DFT results

r2SCAN meta-GGA predicts that rhombohedral Pd3AuBi2Sb6 (space group #148) has a B_0 of 88 GPa. r2SCAN meta-GGA gives tetragonal W2FeB2 (space group #127) a B_0 of 318 GPa. DFT (PBEsol) gives tetragonal MgNi2Ga (space group #123) a B_0 of 135 GPa. r2SCAN+rVV10 predicts that rhombohedral Y4Sb3S (space group #166) has a B_0 of 71 GPa. r2SCAN meta-GGA predicts that YSc4Ir5 (space group P4/mmm) has a B_0 of 171 GPa. r2SCAN meta-GGA gives Hf8Pd3Cu (space group P4/mmm) a B_0 of 139 GPa. r2SCAN meta-GGA gives Pd2PtAu (space group R-3m) a B_0 of 193 GPa. r2SCAN meta-GGA predicts that In3VO7 (space group Cmcm) has a B_0 of 169 GPa. r2SCAN+rVV10 predicts that monoclinic Ba5SrTe6 (space group #12) has a B_0 of 33 GPa. r2SCAN meta-GGA gives orthorhombic ScMgAg4 (space group #65) a B_0 of 89 GPa. HSE06 hybrid DFT predicts that cubic NbMo15 (space group #221) has a B_0 of 284 GPa. DFT (PBEsol) gives tetragonal CoRh4Ni2Cu (space group #99) (on the lattice of CoPt4Ni2Cu) a B_0 of 171 GPa. DFT (PBEsol) predicts that LiAl3 (space group P63/mmc) has a B_0 of 64 GPa. DFT (PBEsol) gives trigonal Al3AsSb2 (space group #164) a B_0 of 74 GPa. r2SCAN meta-GGA predicts that tetragonal V4Cr3Al (space group #123) has a B_0 of 125 GPa. r2SCAN+rVV10 predicts that trigonal Gd2GeI2 (space group #164) has a B_0 of 27 GPa. r2SCAN meta-GGA gives tetragonal Sr2Pd4Zn3Al (space group #115) a B_0 of 82 GPa. r2SCAN meta-GGA gives tetragonal La4S7 (space group #121) a B_0 of 78 GPa. r2SCAN meta-GGA gives hexagonal Zr5ZnAl3 (space group #193) a B_0 of 108 GPa. r2SCAN meta-GGA predicts that orthorhombic Mn3SiC (space group #63) has a B_0 of 188 GPa. SevenNet-0 (machine-learned potential) predicts that tetragonal FeIr2Co (space group #123) has a B_0 of 288 GPa. r2SCAN meta-GGA gives cubic TiNbVSn (space group #216) a B_0 of 135 GPa. DFT (PBEsol) predicts that hexagonal KZnP (space group #187) has a B_0 of 41 GPa. r2SCAN+rVV10 predicts that monoclinic Y4Sb2AsS (space group #10) has a B_0 of 76 GPa.